First-principles data

* Sc8InGa2 (Immm): r2SCAN meta-GGA energy above hull 82 meV/atom, cohesive energy 4.02 eV/atom, states at Fermi level 0.58 per eV per atom, unenhanced Sommerfeld coefficient 15.1 mJ/(mol K²), density 4.18 g/cm³
* Y2NiGe2 (C2/m): r2SCAN meta-GGA energy above hull 10 meV/atom, cohesive energy 5.02 eV/atom, states at Fermi level 0.49 per eV per atom, unenhanced Sommerfeld coefficient 5.80 mJ/(mol K²), density 6.43 g/cm³
* YNiRh2B (P4/mmm): r2SCAN meta-GGA energy above hull 0.0 meV/atom, cohesive energy 5.91 eV/atom, states at Fermi level 0.05 per eV per atom, unenhanced Sommerfeld coefficient 0.60 mJ/(mol K²), density 8.71 g/cm³
* Sc2AlSi2 (Immm): r2SCAN meta-GGA energy above hull 11 meV/atom, cohesive energy 4.92 eV/atom, states at Fermi level 0.47 per eV per atom, unenhanced Sommerfeld coefficient 5.55 mJ/(mol K²), density 3.29 g/cm³
* LaMg2Zn2 (I4/mmm): r2SCAN meta-GGA energy above hull 21 meV/atom, cohesive energy 2.32 eV/atom, states at Fermi level 0.85 per eV per atom, unenhanced Sommerfeld coefficient 10.05 mJ/(mol K²), density 4.60 g/cm³
* CePaN2 (R-3m): r2SCAN meta-GGA energy above hull 0.0 meV/atom, cohesive energy 6.77 eV/atom, states at Fermi level 0.57 per eV per atom, unenhanced Sommerfeld coefficient 5.40 mJ/(mol K²), density 10.49 g/cm³, formation energy with spin-orbit coupling -1.806 eV/atom
* HfTa4Ru5 (P4/mmm): r2SCAN meta-GGA energy above hull 75 meV/atom, cohesive energy 7.41 eV/atom, states at Fermi level 0.68 per eV per atom, unenhanced Sommerfeld coefficient 16.0 mJ/(mol K²), density 14.65 g/cm³, formation energy with spin-orbit coupling -0.451 eV/atom
* La6AsSe2S3 (C2/m): r2SCAN+rVV10 energy above hull 9 meV/atom, cohesive energy 5.90 eV/atom, states at Fermi level 0.49 per eV per atom, unenhanced Sommerfeld coefficient 13.8 mJ/(mol K²), density 5.99 g/cm³